Computed values

monoclinic niobium(IV) telluride / r²SCAN+rVV10 / conventional cell volume (18 atoms) 479.5 Å³
rutile tin(IV) oxide [P4$_2$/mnm, #136] / PET-OMat-S+D3(BJ) (machine-learned potential) / conventional cell volume (6 atoms) 74.52 Å³ / volume per atom 12.42 Å³
K2HgBr2Cl2 [C2/m] / DFT-PBEsol / conventional cell volume (14 atoms) 430.6 Å³
trigonal SrZn$_2$As$_2$ [P-3m1, #164] / DFT-PBE / conventional cell volume (5 atoms) 115.2 Å³ / volume per atom 23.03 Å³
rhombohedral In$_3$B$_2$AsSb$_4$ [R3m, #160] / DFT-r2SCAN / conventional cell volume (hexagonal axes) 804.2 Å³ / number of atoms in the cell 30
CuTl2AlP2 [Ibam] / r²SCAN+rVV10 / conventional cell volume 515.5 Å³ / number of formula units Z 4
tetragonal Cs$_2$Cu$_6$Au$_9$ [P4/mmm, #123] / DFT-PBE / conventional cell volume (17 atoms) 356.7 Å³
rhombohedral NiCo$_3$S$_4$ [R-3m, #166] / r²SCAN+rVV10 / conventional cell volume (hexagonal axes, 48 atoms) 772.8 Å³
orthorhombic WVO$_4$ [Pmn2$_1$, #31] / DFT-PBEsol (remark: doubtful) / conventional cell volume (Z = 2) 124.6 Å³
Ru2Rh3Pt [Cmcm] / DFT-r2SCAN / conventional cell volume (24 atoms) 334.1 Å³
monoclinic palladium(II) selenate [C2/c, #15] / DFT-PBEsol / conventional cell volume 380.2 Å³ / number of atoms in the cell 24
Ba2LuOsO6 [Fm-3m] / DFT-r2SCAN / conventional cell volume 572.0 Å³ / number of formula units Z 4
orthorhombic Pd$_4$SnSb$_3$ [Imm2, #44] / DFT-r2SCAN / conventional cell volume (16 atoms) 327.0 Å³ / volume per atom 20.44 Å³
tetragonal CrIrPt$_2$ [P4/mmm, #123] / DFT-r2SCAN / conventional cell volume (Z = 1) 57.64 Å³
rhombohedral PbGeBiAs [R3m, #160] / DFT (LDA) / conventional cell volume (hexagonal axes, 12 atoms) 326.0 Å³
trigonal Ba$_2$AlAu [P3m1, #156] / DFT-r2SCAN / conventional cell volume (Z = 1) 166.1 Å³
trigonal TiP$_2$O$_6$F$_2$ [P-3m1, #164] / r²SCAN+D3(BJ) / conventional cell volume 139.0 Å³ / number of formula units Z 1
rhombohedral CsCu$_2$SCl [R-3m, #166] / DFT-HSE06 / conventional cell volume (hexagonal axes) 1095 Å³ / number of atoms in the cell 30 / volume per atom 36.50 Å³
Y3InTe2 [Immm] / r²SCAN+rVV10 / conventional cell volume (Z = 2) 351.5 Å³
tetragonal InBN$_2$ [P-4m2, #115] / DFT-PBEsol / conventional cell volume (4 atoms) 39.64 Å³
trigonal KNiInF$_6$ [P-31c, #163] / r²SCAN+U / conventional cell volume 292.1 Å³ / number of formula units Z 2
trigonal Pb$_3$HfZr$_2$Se$_9$ [P3m1, #156] / DFT-r2SCAN / conventional cell volume (15 atoms) 448.1 Å³
Hf2Co [I4/mcm] / DFT-HSE06 / conventional cell volume (12 atoms) 215.2 Å³
rhombohedral Hf$_6$CI$_{12}$ [R-3, #148] / DFT-r2SCAN / conventional cell volume (hexagonal axes) 1955 Å³ / number of formula units Z 3